Calculated properties

[HSE06+D3] orthorhombic MoSSe (space group Pmmn): unit-cell volume = 227.3 Å³, number of formula units Z = 4